Simulation summary

r2SCAN predicts that Ca2Pd3PtSb4 (P-4m2) has a conventional cell volume of 226.3 Å³ and a number of formula units Z of 1.
SevenNet-0 (machine-learned potential) gives hexagonal lithium iridium phosphide (LiIr6P4) (P-6m2) a conventional cell volume of 157.9 Å³ and a number of atoms in the cell of 11.
revTPSS predicts that calcite-type InBO3 (R-3c) has a conventional cell volume (hexagonal axes, Z = 6) of 321.5 Å³ and a volume per atom of 10.72 Å³.
r2SCAN predicts that Lu2Ge2O7 (C2/m) has a conventional cell volume of 301.2 Å³ and a number of formula units Z of 2.
r2SCAN predicts that monoclinic cobalt rhodium germanide (CoRhGe2) (P2_1/m) has a conventional cell volume of 113.2 Å³ and a number of atoms in the cell of 8.
r2SCAN gives trigonal intermetallic ZrTi3Mn6Cu2 (P3m1) a conventional cell volume (12 atoms) of 183.7 Å³.
rev-vdW-DF2 gives AuGa6Br6Cl5 (P1) a conventional cell volume (18 atoms) of 518.0 Å³ and a volume per atom of 28.78 Å³.
r2SCAN gives monoclinic sodium lead hafnium sulfide (Na2Pb3HfS6) (C2/m) a conventional cell volume of 573.8 Å³ and a number of atoms in the cell of 24.
PBE+D3 gives Zn3P2 (Pn-3m) a conventional cell volume (Z = 2) of 180.4 Å³.
r2SCAN predicts that ReO3-type calcium zirconium hexafluoride has a conventional cell volume of 621.3 Å³ and a number of atoms in the cell of 32.
r²SCAN+rVV10 predicts that trigonal Cl2Se3Sn4 (P-3m1) has a conventional cell volume of 249.9 Å³ and a number of formula units Z of 1.
PBEsol gives cubic scandium iridium boride (Sc2Ir6B) (Fm-3m) a conventional cell volume of 506.6 Å³ and a number of atoms in the cell of 36.
PBEsol predicts that GdMnRuGa2 (I-4m2) has a conventional cell volume of 170.8 Å³ and a number of formula units Z of 2.
HISS+SOC predicts that cubic intermetallic Ti3Pd (Pm-3n) has a conventional cell volume of 126.9 Å³ and a number of atoms in the cell of 8.
r2SCAN gives Be2C (Fm-3m) a conventional cell volume of 81.07 Å³, a number of atoms in the cell of 12 and a volume per atom of 6.756 Å³.
HSE12s predicts that tetragonal niobium titanium germanide (NbTiGe) (I4/mmm) has a conventional cell volume of 194.2 Å³, a number of atoms in the cell of 12 and a volume per atom of 16.18 Å³.
r²SCAN+rVV10 gives LuCo3B2 (P6/mmm) a conventional cell volume (6 atoms) of 62.16 Å³.
r²SCAN+SOC gives orthorhombic AsCa2Cu2Sb (Amm2) a conventional cell volume of 259.7 Å³ and a number of formula units Z of 2.
vdW-DF-cx gives Ga3AlN4 (R3m) a conventional cell volume (hexagonal axes, 24 atoms) of 273.4 Å³.
r²SCAN+rVV10 gives K2SeBr6 (P4/mnc) a conventional cell volume (Z = 2) of 551.9 Å³ and a volume per atom of 30.66 Å³.
r2SCAN predicts that rhombohedral CSi4 (R-3m) has a conventional cell volume (hexagonal axes) of 478.9 Å³ and a number of atoms in the cell of 30.
PBEsol gives tetragonal C3GeSi4 (I-42m) a conventional cell volume of 199.8 Å³ and a number of atoms in the cell of 16.
PBEsol gives rhombohedral ordered GaP0.5Sb0.5 (R3m) a conventional cell volume (hexagonal axes) of 295.3 Å³ and a number of atoms in the cell of 12.
PET-OMat-S (machine-learned potential) gives tetragonal scandium cobalt carbide (ScCoC2) (P4/nmm) a conventional cell volume of 81.63 Å³ and a number of formula units Z of 2.